Computed values

Crystal  Symmetry  System  Functional  Result  measured
Ni3Pt4  I4/mmm  compare: mixture  RPBE  RPBE equilibrium volume 14.05 Å3/atom; energy of formation E_f at the RPBE level -0.096 eV per atom; maximum atomic moment m_max at the RPBE level 0.87 μB  -
O12W3Y2  P-1  compare: structure  RPBE  RPBE equilibrium volume 17.75 Å3/atom; energy of formation E_f at the RPBE level -2.553 eV per atom  O12W3Y2 (Pbcn): formation enthalpy -4740 kJ/mol
ordered MnHg0.5Cd0.5  I4/mmm  compare: mixture  RPBE  RPBE equilibrium volume 18.68 Å3/atom; energy of formation E_f at the RPBE level 0.292 eV per atom; maximum atomic moment m_max at the RPBE level 3.96 μB  -